{"formula": "SrHg", "sg": "R-3m", "xc": "PBEsol", "cell volume (hexagonal axes) [Å³]": 180.8, "number of atoms in the cell": 6, "volume per atom [Å³]": 30.13}
{"formula": "BeZn3O4", "sg": "I-42m, #121", "xc": "r2SCAN+D3(BJ)", "volume of the unit cell (Z = 2) [Å³]": 163.2}
{"formula": "Cs2Zn3GeSb4", "sg": "C222, #21", "xc": "r2SCAN", "unit cell volume (20 atoms) [Å³]": 632.8}
{"formula": "LuOCl", "sg": "R-3m, #166", "xc": "HSE06", "unit cell volume (hexagonal axes) [Å³]": 362.7, "number of formula units Z": 6}